tetragonal LaPd$_8$Ga$_4$ in I4/mmm, No. 139; r2SCAN; density of states at the Fermi level: 0.44 per eV per atom
orthorhombic BaPdBi$_2$ in Cmmm, No. 65; r2SCAN+rVV10; density of states at the Fermi level: 0.17 per eV per atom
rhombohedral Ac$_2$Ni$_2$Br in R$\bar{3}$m, No. 166; r2SCAN+rVV10; density of states at the Fermi level: 0.76 per eV per atom
rhombohedral ScHf$_2$Ru$_4$Al in R$\bar{3}$m, No. 166; r2SCAN; density of states at the Fermi level: 0.47 per eV per atom
tetragonal Ni$_8$Au in I4/mmm, No. 139; r2SCAN; density of states at the Fermi level: 1.28 per eV per atom
Y4PdAl3 in P4/mmm; r2SCAN; density of states at the Fermi level: 0.34 per eV per atom
orthorhombic TbFe₆Ge₆ in Cmcm, no. 63; r2SCAN; density of states at the Fermi level: 0.35 per eV per atom
monoclinic LaMn$_4$Am$_3$O$_{12}$ in Pm, No. 6; r2SCAN+U; density of states at the Fermi level: 0.053 per eV per atom
tetragonal BaPd$_2$InSn in P4/nmm, No. 129; r2SCAN; density of states at the Fermi level: 0.44 per eV per atom
tetragonal YBi$_2$O$_4$Te in P4/mmm, No. 123; r2SCAN; density of states at the Fermi level: 0.13 per eV per atom
tetragonal Ru$_2$InSi in P4/mmm, No. 123; r2SCAN; density of states at the Fermi level: 0.53 per eV per atom
tetragonal CrNi$_{12}$In$_3$ in P4/mmm, No. 123; r2SCAN; density of states at the Fermi level: 0.81 per eV per atom